Simulation summary

r²SCAN+rVV10 with HSE06 band edges predicts that the trigonal Si₃N₄(10-10)/Si₃Ge(112) [diamond structure (110)] interface has an E_v(film) - E_v(substrate) of -1.71 eV and an E_c(film) - E_c(substrate) of 3.61 eV. r²SCAN+rVV10 with HSE06 band edges predicts that the hexagonal BN(0001)/Mg₂Sn(110) interface, fit 2 has an E_v(film) - E_v(substrate) of -2.76 eV and an E_c(film) - E_c(substrate) of 2.72 eV. r²SCAN+rVV10 with HSE06 band edges gives the KN₃(100)/ScPO₄(100) interface an E_v(film) - E_v(substrate) of 1.34 eV and an E_c(film) - E_c(substrate) of 0.150 eV. r²SCAN+rVV10 with HSE06 band edges predicts that Pna21 MgSiN2(010) on Fd-3m Si(110) has an E_v(film) - E_v(substrate) of -2.61 eV and an E_c(film) - E_c(substrate) of 1.87 eV. r²SCAN+rVV10 with HSE06 band edges gives Pm-3m SrZrO3(110) on F-43m TiNiSn(110) an E_v(film) - E_v(substrate) of -3.40 eV and an E_c(film) - E_c(substrate) of 0.849 eV. r²SCAN+rVV10 with HSE06 band edges predicts that the Sb₂TeSe₂(0001)/GaAs(111)A interface, fit 2 has an E_v(film) - E_v(substrate) of -0.785 eV and an E_c(film) - E_c(substrate) of -1.59 eV. r²SCAN+rVV10 with HSE06 band edges gives the InSe(0001) (P6₃/mmc)/PbS(111) interface an E_v(film) - E_v(substrate) of -1.16 eV. r²SCAN+rVV10 with HSE06 band edges predicts that the hexagonal MoS₂(0001)/RhF₃(01-12) interface has an E_v(film) - E_v(substrate) of 1.95 eV and an E_c(film) - E_c(substrate) of 0.193 eV.